Computed values

MACE-MPA-0 (machine-learned potential) run on TiTa₄ (Fmmm) finished: volume of the unit cell (Z = 4) = 359.7 Å³
r²SCAN run on Mo₇Mn (R3̄m) finished: volume of the unit cell (hexagonal axes) = 740.6 Å³, number of atoms in the cell = 48